Computed values

## defect chalcopyrite ZnIn2Se4
r2SCAN+rVV10 results
magnetic moment: 0.00 μB per formula unit

## AcAuUO6 (I-4)
r2SCAN+rVV10 results
total magnetization: 0.00 μB per formula unit

## YCo3B2 (P6/mmm, no. 191)
DFT-r2SCAN results
net moment: 0.00 μB/formula unit

## 2H-NbS2
r2SCAN+rVV10 results
magnetic moment per formula unit: 0.00 μB

## Cs2Tl(BF4)3 (P-4m2, no. 115)
DFT-PBE results
total spin moment per formula unit: 0.00 μB

## Pt6SbAsTe2 (R3m, no. 160)
DFT-r2SCAN results
magnetic moment: 0.00 μB per formula unit

## RbTl2MoF6 (P21/c)
r2SCAN+U results
magnetic moment per formula unit: 3.0 μB

## Zr3GeO8 (I-42m, no. 121)
DFT-r2SCAN results
total magnetic moment: 0.00 μB per formula unit

## hexagonal CrH (P63/mmc, no. 194)
revTPSS results
net moment: 0.00 μB/formula unit

## Sr7YBi16O48 (P-31m, no. 162)
DFT-HSE06 results
net moment: 0.00 μB/formula unit

## VFeIrBe (F-43m, no. 216)
DFT-r2SCAN results
total magnetization: 0.00 μB per formula unit

## RbNi3BiS2 (R-3m, no. 166)
r2SCAN+rVV10 results
remark: the magnetic order is undecided
net magnetic moment: 1.19 μB/formula unit

## Ca2MnBr6 (C2/m)
SCAN results
remark: other calculations of this phase find no net moment
net magnetic moment: 5.00 μB/formula unit

## CuSbF6 (P3m1, no. 156)
rev-vdW-DF2 results
remark: another spin order may be lower
total magnetization: 0.66 μB per formula unit

## BaYVO4 (Pnma)
r2SCAN+U results
total magnetization: 0.00 μB per formula unit

## Ba3CaSe4 (P3m1, no. 156)
DFT-r2SCAN results
total spin moment: 0.00 μB per formula unit